[LDA] zinc-blende cadmium selenide [F4̄3m] (remark: doubtful: it includes the strain energy of another functional's geometry): formation enthalpy = -0.5 eV per atom; vs measured: CdSe (α, P63mc): formation enthalpy -141.9 kJ/mol (298.15 K, from vapour pressure at 813-1013 K, Knudsen effusion)
[PBEsol+SOC] MgCu2-type lanthanum dialuminide: density of states within about 0.2 eV of the Fermi energy = 0.638 states/eV per atom